DFT results

compound  symmetry  case  theory  result
Sn₃Au₄MgCa₂  P4̄m2  -  r²SCAN  volume 23.6 Å3/atom
monoclinic TaLaO₄(001) slab  -  top layer O, then La, from the bulk band edges  r²SCAN  surface electron affinity χ 1.83 eV
Mo₂MnSe₄S₂  Cc  -  r²SCAN+rVV10  stiffness coefficient c46 -3.9 GPa
Ta₂Se₉  P1̄  -  r²SCAN + SOC  r2SCAN Eg w/ SOC 0.69 eV